First-principles data

When a cubic Nb12AlGe2Te(311) slab (Fm-3) is calculated with GGA-PBEsol, the E_surf is 2.15 J/m^2. When the (10-10) face of hexagonal hafnium monosilicide (HfSi) (P63/mmc) (15.9 Å film) is calculated with PW91, the E_surf is 1.39 J/m^2. We ran r2SCAN+rVV10 on a cubic Laves phase NaPt2(111) slab (another cut) and found that its E_surf is 1.52 J/m^2. When the (012) face of orthorhombic lead(II) iodide (PbI2) (Pmmn) is calculated with rev-vdW-DF2, the E_surf is 0.16 J/m^2. We ran PBE+rVV10L on a trigonal ScInGa2O6(10-10) slab (P-3m1) (8.6 Å film) (remark: doubtful: it includes the strain energy of another functional's geometry) and found that its E_surf is 1.08 J/m^2. We ran GGA-PBEsol on an orthorhombic HfTiSi2(110) slab (Pmc21) (9.0 Å film) and found that its E_surf is 2.34 J/m^2. When the (11-20) surface of In2PSb (R3m) (8.9 Å film) is calculated with GGA-PBE, the E_surf is 0.35 J/m^2. We ran GGA-PBEsol on a β-tin(IV) nitride(0001) slab (8.6 Å film) and found that its E_surf is 1.72 J/m^2. We ran LAK on a rhombohedral Pb4SnSe5(010) slab (R-3m) (8.6 Å film) (remark: doubtful: it includes the strain energy of another functional's geometry) and found that its E_surf is 0.19 J/m^2. We ran MACE-MPA-0 (machine-learned potential) on a tetragonal NaInTe2(101) slab (I4/mcm) (8.1 Å film) and found that its E_surf is 0.32 J/m^2. We ran r2SCAN meta-GGA on the (011) surface of Ho3Ir3Ga8 (Immm) and found that its E_surf is 1.38 J/m^2. We ran DFT-LDA on a CaF2-type nickel disilicide(111) slab (12.4 Å film) (remark: doubtful: it includes the strain energy of another functional's geometry) and found that its E_surf is 1.38 J/m^2.